First-principles data

With r2SCAN+U, we obtain for Sr2Ni(SeO3)2Cl2 (space group P21/c) a G-modulus of 28.6 GPa, a tensile modulus of 73.9 GPa, a lateral contraction ratio ν of 0.29, a crystallographic density D_x of 4.40 g/cm^3, an inverse volume compressibility of 58.5 GPa and an elastic anisotropy index Aᵁ of 0.74.

With r²SCAN, we obtain for K6Si2O7 (space group P21/c) a G-modulus of 23.4 GPa, a tensile modulus of 60.1 GPa, a lateral contraction ratio ν of 0.28, a crystallographic density D_x of 2.63 g/cm^3, an inverse volume compressibility of 45.5 GPa and an elastic anisotropy index Aᵁ of 0.15.

Calculations on MnP-type FeP (space group Pnma) with r²SCAN yield a G-modulus of 146 GPa and a tensile modulus of 340 GPa.

With r²SCAN, we obtain for BaPt3AuGa (space group P-6m2) a G-modulus of 39.5 GPa, a tensile modulus of 108 GPa, a lateral contraction ratio ν of 0.36, a crystallographic density D_x of 13.7 g/cm^3, an inverse volume compressibility of 126 GPa and an elastic anisotropy index Aᵁ of 0.27.